HSE06 + SOC run on PdSb2 (Pa-3), electrons finished: absolute Seebeck coefficient S(T = 300 K) at doping level N = 1e+18 cm⁻³ = 21 μV/K, absolute Seebeck coefficient S(T = 300 K) at doping level N = 1e+19 cm⁻³ = 21 μV/K, absolute Seebeck coefficient S(T = 300 K) at doping level N = 1e+20 cm⁻³ = 21 μV/K, absolute Seebeck coefficient S(T = 300 K) at doping level N = 1e+21 cm⁻³ = 7 μV/K
HSE06 + SOC run on PtS4F (P-1), electrons finished: absolute Seebeck coefficient S(T = 300 K) at doping level N = 1e+18 cm⁻³ = -584 μV/K, absolute Seebeck coefficient S(T = 300 K) at doping level N = 1e+19 cm⁻³ = -388 μV/K, absolute Seebeck coefficient S(T = 300 K) at doping level N = 1e+20 cm⁻³ = -209 μV/K, absolute Seebeck coefficient S(T = 300 K) at doping level N = 1e+21 cm⁻³ = -93 μV/K
r2SCAN + SOC run on CaGeSe₂ (Pm, no. 6), positive charge carriers (holes) (remark: The undoped crystal's own electrons and holes change the coefficient by 10 μV/K or more up to 10¹⁸ per cm³ at 900 K, and the second set's often at heavier doping and lower temperature too. Those values hang on the gap, and on giving electrons and holes the same relaxation time. r2SCAN usually makes a gap too narrow. HSE06 gives these bands a gap of 1.05 eV) finished: absolute Seebeck coefficient S(T = 300 K) at doping level N = 1e+18 cm⁻³ = 363 μV/K, absolute Seebeck coefficient S(T = 300 K) at doping level N = 1e+19 cm⁻³ = 195 μV/K, absolute Seebeck coefficient S(T = 300 K) at doping level N = 1e+20 cm⁻³ = 108 μV/K, absolute Seebeck coefficient S(T = 300 K) at doping level N = 1e+21 cm⁻³ = 36 μV/K
HSE06 + SOC run on Ba₂GeTe₂Se₂ (P2₁/m, no. 11), n-type conduction finished: absolute Seebeck coefficient S(T = 300 K) at doping level N = 1e+18 cm⁻³ = -524 μV/K, absolute Seebeck coefficient S(T = 300 K) at doping level N = 1e+19 cm⁻³ = -327 μV/K, absolute Seebeck coefficient S(T = 300 K) at doping level N = 1e+20 cm⁻³ = -135 μV/K, absolute Seebeck coefficient S(T = 300 K) at doping level N = 1e+21 cm⁻³ = -25 μV/K
r2SCAN + SOC run on Bi₂S₆O₂₁ (P1̄, no. 2), positive charge carriers (holes) (remark: The holes are so heavy that they may hop rather than move in bands, which the calculation assumes) finished: absolute Seebeck coefficient S(T = 300 K) at doping level N = 1e+18 cm⁻³ = 721 μV/K, absolute Seebeck coefficient S(T = 300 K) at doping level N = 1e+19 cm⁻³ = 522 μV/K, absolute Seebeck coefficient S(T = 300 K) at doping level N = 1e+20 cm⁻³ = 324 μV/K, absolute Seebeck coefficient S(T = 300 K) at doping level N = 1e+21 cm⁻³ = 134 μV/K
HSE06 + SOC run on cesium hexafluorogermanate (Cs₂GeF₆) (Fm3̄m, no. 225), n-type conduction finished: absolute Seebeck coefficient S(T = 300 K) at doping level N = 1e+18 cm⁻³ = -419 μV/K, absolute Seebeck coefficient S(T = 300 K) at doping level N = 1e+19 cm⁻³ = -227 μV/K, absolute Seebeck coefficient S(T = 300 K) at doping level N = 1e+20 cm⁻³ = -76 μV/K
r2SCAN + SOC run on monoclinic sodium closo-dodecaborate, n-type conduction finished: absolute Seebeck coefficient S(T = 300 K) at doping level N = 1e+18 cm⁻³ = -416 μV/K, absolute Seebeck coefficient S(T = 300 K) at doping level N = 1e+19 cm⁻³ = -225 μV/K, absolute Seebeck coefficient S(T = 300 K) at doping level N = 1e+20 cm⁻³ = -75 μV/K
r2SCAN + SOC run on lithium nitride (Li₃N) (P6/mmm, no. 191), n-type conduction finished: absolute Seebeck coefficient S(T = 300 K) at doping level N = 1e+18 cm⁻³ = -393 μV/K, absolute Seebeck coefficient S(T = 300 K) at doping level N = 1e+19 cm⁻³ = -218 μV/K, absolute Seebeck coefficient S(T = 300 K) at doping level N = 1e+20 cm⁻³ = -117 μV/K, absolute Seebeck coefficient S(T = 300 K) at doping level N = 1e+21 cm⁻³ = -34 μV/K
r2SCAN + SOC run on CuNaO (I4/mmm, no. 139), n-type conduction finished: absolute Seebeck coefficient S(T = 300 K) at doping level N = 1e+18 cm⁻³ = -518 μV/K, absolute Seebeck coefficient S(T = 300 K) at doping level N = 1e+19 cm⁻³ = -326 μV/K, absolute Seebeck coefficient S(T = 300 K) at doping level N = 1e+20 cm⁻³ = -169 μV/K, absolute Seebeck coefficient S(T = 300 K) at doping level N = 1e+21 cm⁻³ = -53 μV/K
HSE06 + SOC run on 1T-HfS2 (P-3m1), holes finished: absolute Seebeck coefficient S(T = 300 K) at doping level N = 1e+18 cm⁻³ = 576 μV/K, absolute Seebeck coefficient S(T = 300 K) at doping level N = 1e+19 cm⁻³ = 378 μV/K, absolute Seebeck coefficient S(T = 300 K) at doping level N = 1e+20 cm⁻³ = 183 μV/K, absolute Seebeck coefficient S(T = 300 K) at doping level N = 1e+21 cm⁻³ = 47 μV/K
r2SCAN + SOC run on half-Heusler BiNiDy, positive charge carriers (holes) (remark: The undoped crystal's own electrons and holes change the coefficient by 10 μV/K or more up to 10¹⁸ per cm³ at 300 K, up to 10¹⁹ at 600 K and up to 10²⁰ at 900 K, and the second set's often at heavier doping and lower temperature too. Those values, of which some even have their sign reversed, hang on the gap, and on giving electrons and holes the same relaxation time. In the DFT code and without spin-orbit coupling, HSE06 gives these bands a gap of 0.31 eV) finished: absolute Seebeck coefficient S(T = 300 K) at doping level N = 1e+18 cm⁻³ = 384 μV/K, absolute Seebeck coefficient S(T = 300 K) at doping level N = 1e+19 cm⁻³ = 251 μV/K, absolute Seebeck coefficient S(T = 300 K) at doping level N = 1e+20 cm⁻³ = 96 μV/K, absolute Seebeck coefficient S(T = 300 K) at doping level N = 1e+21 cm⁻³ = 27 μV/K
HSE06 + SOC run on C₄H₅AgN₂ (P2₁/c, no. 14), positive charge carriers (holes) finished: absolute Seebeck coefficient S(T = 300 K) at doping level N = 1e+18 cm⁻³ = 713 μV/K, absolute Seebeck coefficient S(T = 300 K) at doping level N = 1e+19 cm⁻³ = 515 μV/K, absolute Seebeck coefficient S(T = 300 K) at doping level N = 1e+20 cm⁻³ = 317 μV/K, absolute Seebeck coefficient S(T = 300 K) at doping level N = 1e+21 cm⁻³ = 122 μV/K